## Pt$_2$Pd$_4$Si$_3$ (space group Amm2, orthorhombic)
DFT-r2SCAN results
atomic volume: 14 Å^3/atom

## Ni$_{10}$LaCa (space group Immm, orthorhombic)
DFT-r2SCAN results
atomic volume: 14 Å^3/atom

## PtLuB (space group Pnma, orthorhombic)
DFT-PBE results
atomic volume: 15 Å^3/atom

## USi3O9 (space group P-6c2)
r2SCAN+rVV10 results
atomic volume: 16 Å^3/atom